Computed values

Formula  Space group  Method  Result
LaScTcO6  C2  r²SCAN  electron mass 7° off the ab-plane normal 3.9 m_0; m_e* at 7° from a 5.9 m_0; electron effective mass along [010] 14 m_0
Ti3SiN  Cmcm, #63  r²SCAN  titanium 3d density of states at the Fermi energy per eV per titanium atom 0.67; silicon 3p density of states at the Fermi energy per eV per silicon atom 0.13; nitrogen 2p density of states at the Fermi energy per eV per nitrogen atom 0.037